Simulation summary

1. Ba2 K1 O5 Pa1 [Immm]: r2SCAN main component V_zz of the EFG tensor at K 2.26 ×10²¹ V/m², K quadrupolar asymmetry parameter η_Q 0.09, magnitude of C_Q(K) 3.29 MHz, highest-frequency K NQR line 1.65 MHz, main component V_zz of the EFG tensor at Ba 11.0 ×10²¹ V/m², Ba quadrupolar asymmetry parameter η_Q 0.67
2. ordered In₀.₂₅Al₀.₇₅As₀.₂₅Sb₀.₇₅ [Amm2]: mBJ directional harmonic mean hole mass ⟨1/m_h*⟩⁻¹ 0.206 m0
3. Ti3Au2Al [P4/mmm]: r2SCAN occupation n_3d per Ti atom 2.9, occupied Ti 3d band center relative to the Fermi level -1.67 eV, occupation n_5d per Au atom 9.6, occupied Au 5d band center relative to the Fermi level -5.28 eV, occupation n_3p per Al atom 2.5, occupied Al 3p band center relative to the Fermi level -3.01 eV
4. Al12 Au1 Sc4 [Im-3m]: r2SCAN volume per atom 17.5 A^3/atom
5. In1 S5 Sr2 Ti1 [Cmc2₁]: r2SCAN first-order pressure coefficient of the electronic gap -19.2 meV/GPa, calculated volume deformation potential of the band gap a_V 0.93 eV, calculated volume deformation potential of the minimum direct band gap 0.94 eV, fractional change in magnetic moment per fractional change in volume 0.21, bulk modulus under hydrostatic loading 48.6 GPa
6. Bi1 Cl6 Yb1 [C2]: r²SCAN+rVV10 occupation n_5d per Yb atom 1.9, occupation n_4f per Yb atom 13.1, Yb 4f-band center vs. VBM (occupied states) -1.85 eV, occupation n_6s per Bi atom 2.0, Bi 6s-band center vs. VBM (occupied states) -8.46 eV, occupation n_6p per Bi atom 1.8
7. Al3 Mg1(10-11) slab [R-3m]: PBEsol surface energy σ 0.91 J/m²
8. quartz-type boron phosphate [P3₁21]: r2SCAN (remark: signs depend on the cell's orientation) electronic part of the linear electro-optic coefficient r11 -0.40 pm/V, electronic part of the linear electro-optic coefficient r41 0.00 pm/V